Computed values

Crystal & Symmetry & Case & Method & Result \\
\hline
cubic Al1 Au2 Ti1 & Fm-3m, No. 225 & - & OFR2 & energy of formation -0.45 eV/atom \\
orthorhombic LaYO3(001)/rhombohedral KPrS2(10-14) interface & - & - & r²SCAN+rVV10 & work of separation 0.891 J/m²; shortest distance across 2.25 Å; interface dipole -0.253 eV \\
monoclinic Au2 Co1 Sc8 & C2/m, No. 12 & - & r²SCAN & Curie temperature 117 K; mean field temperature 161 K; Curie Weiss temperature 161 K; magnon bandwidth 140 meV \\
tetragonal Pd1 Pt6 W1 & P4/mmm, No. 123 & - & r²SCAN & elastic constant (C11) 356 GPa; elastic constant (C12) 225 GPa; elastic constant (C13) 223 GPa; elastic constant (C33) 357 GPa; elastic constant (C44) 113 GPa; elastic constant (C66) 122 GPa \\
trigonal Ca1 In6 Sn2 & P-3m1, No. 164 & - & r²SCAN & mean Bader charge (Ca) 1.37 e; mean Bader charge (In) -0.05 e; mean Bader charge (Sn) -0.52 e \\
tetragonal Au1 Ba1 P2 Rh1 & I-4m2, No. 119 & - & r²SCAN & volume 21.4 Å³/atom \\
Al2B3N5 & R3m & at 20 GPa & HSE06 & computed band gap 3.91 eV \\
monoclinic Mn1 O6 P2 & C2/c, No. 15 & temperature: 300 K & r²SCAN+U & frequency below which heat is carried in 100 nm grains (50%) 90 cm-1 \\
NaNbOCl4 & C2 & - & r²SCAN + spin-orbit coupling & valence spin splitting 1 meV; conduction spin splitting 0.00 meV \\
Ti2PbC & P63/mmc & - & r²SCAN & nearest neighbours (Ti–C) 2.15 Å; nearest neighbours (Ti–Pb) 3.04 Å \\
tetragonal Cs3 Na4 Rb1 Se2 Te2 & I4mm, No. 107 & - & PBEsol & mean electronic relative permittivity 4.330; long-wavelength refractive index (mean over directions) 2.081; birefringence (extraordinary less ordinary index) -0.013 \\
orthorhombic Ag1 Cr2 K1 O7 & Pnma, No. 62 & - & r²SCAN shifted to the HSE06 gap & refractive index at 589 nm (along a) 2.23; refractive index at 589 nm (along b) 3.27; refractive index at 589 nm (along c) 2.20 \\
trigonal In1 Se3 Si1 & P-31m, No. 162 & - & optB86b-vdW & density 5.03 g/cm³; energy above competing phases -49 meV/atom \\
monoclinic Ba2 P3 & P21/c, No. 14 & - & r²SCAN+rVV10 & energy of formation -1.10 eV/atom \\
Li2Ba2PuO6 & R-3m & - & r²SCAN shifted to the HSE06 gap & computed onset above band gap 0.15 eV; onset of direct absorption at 10 per μm 4.20 eV; direct absorption at 589 nm 0.00 per μm; efficiency of an ideal solar cell 0.5 μm thick by direct absorption 3.7 % \\
tetragonal Nb1 Se1 Ta1 & P4/nmm, No. 129 & - & r²SCAN+rVV10 & bulk modulus 85 GPa \\